With DFT (PBEsol), we obtain for ZrAg3Se4 [Pmm2] a unit cell volume of 205.6 Å³ and a number of atoms in the cell of 8. With SevenNet-l3i5 (machine-learned potential), we obtain for Mn2SSe [C222] (remark: doubtful) a unit cell volume (8 atoms) of 194.3 Å³ and a volume per atom of 24.28 Å³. Calculations on Ba2BN2H3 [I4mm] with DFT (r2SCAN) yield a unit cell volume (Z = 2) of 254.2 Å³. Calculations on Al3AuK2Te6 [C2/c] with DFT (r2SCAN) yield a unit cell volume (96 atoms) of 3265 Å³. With DFT (PBE), we obtain for Ga2InAl2P5 [Imm2] a unit cell volume (20 atoms) of 438.1 Å³. Calculations on Cd8Se2Te3S3 [Pm] with DFT (PBE) yield a unit cell volume (16 atoms) of 489.8 Å³ and a volume per atom of 30.61 Å³. Calculations on PtHfSi [Imm2] with DFT (PBEsol) yield a unit cell volume (12 atoms) of 194.4 Å³. Calculations on Ni3Mg4Ge [R32] with DFT (PBE) yield a unit cell volume (hexagonal axes, Z = 6) of 724.8 Å³.